Computed values

At the PBEsol level, CdAlInS2Te2 (C2) shows a unit cell volume of 399.6 Å³ and a number of atoms in the cell of 14.